Ca2C3H3Br4 [P-3]; r2SCAN meta-GGA; total magnetic moment per formula unit: 0.00 μB
Mg(NO3)2 [Pa-3]; HSE06 hybrid DFT; net magnetic moment: 0.00 μB per formula unit
sodium tin niobium oxide Na2SnNb3O9 [P3c1]; r2SCAN meta-GGA; total magnetic moment: 0.00 μB/formula unit
lithium copper zirconium sulfide LiCuZr2S4 [P2/m]; GGA-PBEsol; net moment per formula unit: 0.00 μB
CsPdP4O12 [P21]; r2SCAN meta-GGA; magnetic moment: 1.00 μB/formula unit
Mg5SeS4 [I-4]; r2SCANh; net magnetic moment: 0.00 μB per formula unit
RbGaC9Te2 [P21/c]; r2SCAN+rVV10; total magnetic moment per formula unit: 0.00 μB
barium nickel silicide BaNi2Si2 [I4/mmm]; r2SCAN meta-GGA; net moment: 0.00 μB/formula unit